{"compound": "Pd3 Pt1 W2", "space_group": "No. 25", "method": "r²SCAN", "cell volume V (6 atoms) [Å³]": 89.46}
{"compound": "Cl2 O6 Se2 Sr3", "space_group": "No. 5", "method": "r²SCAN", "volume of the unit cell (Z = 2) [Å³]": 488.0}
{"compound": "TaSiC2", "space_group": "P-4m2", "method": "r²SCAN", "conventional cell volume [Å³]": 49.44, "number of atoms in the cell": 4}
{"compound": "Cu1 Gd1 O1 Se1", "space_group": "No. 129", "method": "PBEsol", "unit-cell volume [Å³]": 128.8, "number of formula units Z": 2, "volume per atom [Å³]": 16.10}
{"compound": "N2 Zr3", "space_group": "No. 167", "method": "PET-MAD-S 1.6 (machine-learned potential)", "unit cell volume (hexagonal axes) [Å³]": 434.4, "number of atoms in the cell": 30}
{"compound": "Pt2 Ru3", "space_group": "No. 139", "method": "SevenNet-l3i5 (machine-learned potential)", "volume of the unit cell [Å³]": 147.4, "number of atoms in the cell": 10}
{"compound": "C4 Hf5 Mo1 N2", "space_group": "No. 12", "method": "PBEsol", "unit cell volume (24 atoms) [Å³]": 277.5, "volume per atom [Å³]": 11.56}
{"compound": "La2LuScO6", "space_group": "Pm", "method": "PBEsol", "conventional cell volume [Å³]": 160.0, "number of atoms in the cell": 10}
{"compound": "Mg2TiGeS6", "space_group": "R3", "method": "MACE-MPA-0 (machine-learned potential)", "conventional cell volume (hexagonal axes, Z = 3) [Å³]": 585.3}
{"compound": "In4 Ir4 Sc1", "space_group": "No. 166", "method": "LDA", "cell volume V (hexagonal axes) [Å³]": 945.0, "number of atoms in the cell": 54}
{"compound": "Ba4 Cs2 Ge6 Hf2 N17 Sc20", "space_group": "No. 139", "method": "r²SCAN", "unit cell volume [Å³]": 1812, "number of formula units Z": 2}
{"compound": "Ge1 Ir1 Pd1 Si1", "space_group": "No. 6", "method": "PBEsol", "cell volume (8 atoms) [Å³]": 119.9}
{"compound": "S3 Sb1 Sc1", "space_group": "No. 11", "method": "rVV10", "unit cell volume (Z = 2) [Å³]": 238.2}
{"compound": "V4N3", "space_group": "I4/mmm", "method": "r2SCAN+D3(BJ)-ATM+SOC", "unit cell volume (Z = 2) [Å³]": 130.2, "volume per atom [Å³]": 9.300}
{"compound": "Fe5Pt3", "space_group": "I4/mmm", "method": "r²SCAN", "unit cell volume [Å³]": 217.1, "number of atoms in the cell": 16, "volume per atom [Å³]": 13.57}
{"compound": "Ce3 Gd1 Mn1 Rb7 S12", "space_group": "No. 5", "method": "r2SCAN+rVV10", "unit cell volume [Å³]": 1353, "number of formula units Z": 2}